Q: What does r2SCAN+U give for RaU(PO₄)₂ (C2/c, monoclinic)?
A: The cell volume per atom is 14 A^3/atom.

Task: estimate the r2SCAN + spin-orbit coupling result for holes in AgIn₃P₂Se₂ (P-4m2, tetragonal) (remark: The undoped crystal's own electrons and holes change the coefficient by 10 μV/K or more up to 10¹⁸ per cm³ at 600 K and up to 10¹⁹ at 900 K, and the second set's often at heavier doping and lower temperature too. Those values, of which some even have their sign reversed, hang on the gap, and on giving electrons and holes the same relaxation time. r2SCAN usually makes a gap too narrow. HSE06 gives these bands a gap of 0.92 eV).
Answer: maximum power factor divided by relaxation time at 300 K with a Seebeck coefficient magnitude of at least 100 μV/K 14 ×10¹⁰ W/(m K² s)

Task: estimate the HSE06 result for the Sn_Ge⁰ defect (site 8 of 9) in Sn₇Ge₉ (P1, triclinic) (32-atom cell).
Answer: calculated energy gap between occupied and unoccupied states 0.036 eV

Task: estimate the HSE06 result for Cu2Sb-type MnAlGe (P4/nmm) (at 10 GPa) (remark: doubtful).
Answer: lowest optical phonon frequency at Γ (imaginary shown as negative) 120.0 cm^-1

Q: What does r2SCAN give for Re₃Co (P6₃/mmc, hexagonal) (on the lattice of Mn3Co)?
A: The avg. NN distance r_NN is 2.405 Å and the average Re-site bond length (12 nearest neighbors) is 2.439 Å.

Task: estimate the r2SCAN+rVV10 shifted to the HSE06 gap result for C₈H₇N₃OS (P2₁/c, monoclinic).
Answer: lowest photon energy with direct absorption coefficient α_dir ≥ 1 μm⁻¹ 3.29 eV, calculated absorption threshold measured from the band-gap energy 0.47 eV, lowest photon energy with direct absorption coefficient α_dir ≥ 10 μm⁻¹ 3.29 eV, absorption coefficient at 589 nm from direct transitions 0.00 per μm and ideal solar cell efficiency for a 0.5 μm thick absorber with direct absorption only 1.9 %

Q: What does r2SCAN+rVV10 give for Ag (111) (Fm-3m) grown on MnTiO₃ (0001) (R-3) (remark: this method failed a lab check: work of separation)?
A: The work of interfacial separation is 1.05 J/m².

Task: estimate the r2SCAN result for Ba₃CaIr₂O₉ (C2/c, monoclinic).
Answer: n(Ba 5p) per atom summed over filled states 5.9, occupied Ba 5p band centre relative to E_F -12.14 eV, n(Ir 5d) per atom summed over filled states 6.3, occupied Ir 5d band centre relative to E_F -4.74 eV, n(O 2p) per atom summed over filled states 5.0 and occupied O 2p band centre relative to E_F -3.49 eV